| Formula | Symmetry | Theory | Conventional cell volume (Z = 1) [Å³] |
|---|---|---|---|
| trigonal WMo2S4Se2 | P3m1, #156 | r2SCAN+D3(BJ) | 173.5 |